Simulation summary

| crystal | symmetry | case | theory | remark | result |
|---|---|---|---|---|---|
| Ti3Cu4/Ga2AsSb(001) | - | - | r2SCAN meta-GGA | - | interfacial energy σ 0.02 J/m² |
| β-tellurium dioxide | - | - | r2SCAN+rVV10 | - | density of states effective mass for electrons 1.6 mₑ; 300 K effective density of conduction-band states NC 5e+19 per cm³; splitting between the lowest and second-lowest conduction bands 0.00 eV; hole effective mass mh* 1.1 mₑ; mdh* 1.2 mₑ; effective density of states in the valence band at room temperature 3.2e+19 per cm³ |
| PbAl5Ra5 | P-6m2, #187 | - | r2SCAN meta-GGA | - | formation energy per atom -0.3 eV atom⁻¹ |
| In5RhHo | P4/mmm, #123 | - | r2SCAN meta-GGA | - | formation energy per atom -0.5 eV atom⁻¹ |
| CsCu2NbTe4 | Pna21 | - | r2SCAN+rVV10 | - | formation energy per atom -0.6 eV atom⁻¹ |
| GaZn4Ag3 | P4/mmm, #123 | - | r2SCAN meta-GGA | - | theoretical density 8.67 g/cm³ |
| Ni5Pt3 | R3m, #160 | (11-20) slab, thickness t = 4.0 Å | DFT (PBEsol) | - | net magnetic moment μ 0.7 μB per atom |
| RuCa3NaO6 | R-3c, #167 | - | r2SCAN meta-GGA | - | calculated energy gap 1.5 eV |
| Ti2MgO4 | I41/a, #88 | - | r2SCAN+U | - | shear modulus 66 GPa; tensile modulus 174 GPa |
| Nb5Ta4 | I4/mmm, #139 | - | HSE06 hybrid DFT | - | DOS within ~0.2 eV of EF 1.166 states/eV per atom |
| CuIrCo2Sc4 | R-3m, #166 | - | r2SCAN meta-GGA | - | plasma energy ħω_p 3.21 eV; vF,rms 3.19 ×10⁵ m/s; ρ·λ 17.1 ×10⁻¹⁶ Ω m²; minimum plasma energy ħω_p 3.19 eV; maximum plasma energy ħω_p 3.24 eV; ρλ product along the best axis 16.7 ×10⁻¹⁶ Ω m² |
| Th2Zn17-type Al2Fe15Sm2 | - | - | r2SCAN meta-GGA | 4f moments left out | net magnetic moment μ 1.9 μB per atom |